Computed values

crystal  symmetry  functional  remark  result
iron tribromide  No. 1  r2SCAN+U+rVV10  -  total spin moment per formula unit 0.00 μB
Fe2Co3Si  Cmmm  DFT-r2SCAN  -  magnetic moment 10.71 μB per formula unit
X2-scandium monosilicate  -  DFT-r2SCAN  -  net magnetic moment 0.00 μB/formula unit
F₃LiMg  No. 204  DFT-r2SCAN  -  total spin moment 0.00 μB/formula unit
Cd₃Cs₂Te₄  No. 72  r2SCAN+rVV10  -  total magnetic moment per formula unit 0.00 μB
In₂Se₁₆Sn₂Sr₆Zn₃  No. 199  r2SCAN+rVV10  -  magnetic moment 0.00 μB per formula unit
CuLi₄MnO₄  No. 10  revPBE  another spin order may be lower  net moment 3.36 μB/formula unit
C₆H₁₈Cr₂N₁₂  No. 148  SOGGA11  another spin order may be lower  magnetic moment per formula unit 6.00 μB
thorium ditelluride  No. 189  DFT-PBEsol  -  magnetic moment per formula unit 0.00 μB
AgNaO₆Ta₂  No. 12  DFT-r2SCAN  -  net magnetic moment 0.00 μB/formula unit
Sr2CuRuFe2Si4  C222  DFT-r2SCAN  another spin order may be lower  net moment per formula unit 4.66 μB
Al₂NiSc  No. 63  DFT-PBE  -  magnetic moment 0.00 μB/formula unit